Calculated properties

- Ta8Nb3 (space group C2/m), (110) facet, film 8.9 angstroms in thickness: HSE06 (remark: doubtful: it includes the strain energy of another functional's geometry) surface energy σ 2.70 J m⁻²
- Rb2ThI5Br (space group I4mm): r2SCAN+rVV10 theoretical Eg^dir 3.37 eV, theoretical Eg (with SOC) 3.13 eV
- Mg3Pd4Ga (space group I4/mmm), (101) facet, terminated by Mg over Pd and Mg and, on the other side, terminated by Pd over Ga: r2SCAN surface energy averaged over both terminations 1.33 J m⁻², average isotropic surface stress (positive = tensile) 1.6 N/m
- Mn2Co4GaSn (space group R-3m): r2SCAN Mn magnetic moment 3.17 μB, Ga magnetic moment -0.08 μB, Sn magnetic moment -0.06 μB
- ordered Sr0.2Ca0.8Zn (space group P4/mmm): r2SCAN minimum calcium–zinc bond distance d_min 3.14 Å, minimum strontium–zinc bond distance d_min 3.35 Å
- YIrZn (space group P-62m), (10-10) surface: r2SCAN surface energy σ 1.44 J m⁻²
- SrScSi4 (space group Pbam): r2SCAN interband part of Im ε(ω) at a photon energy of 0.5 eV 113, interband part of Im ε(ω) at a photon energy of 0.75 eV 63, interband part of Im ε(ω) at a photon energy of 1 eV 43, interband part of Im ε(ω) at a photon energy of 1.25 eV 27, interband part of Im ε(ω) at a photon energy of 1.5 eV 21, interband part of Im ε(ω) at a photon energy of 2 eV 14
- InRuO4 (space group P2/c): r2SCAN average partial charge on indium by Bader partitioning 2.03 e, average partial charge on ruthenium by Bader partitioning 2.15 e, average partial charge on oxygen by Bader partitioning -1.05 e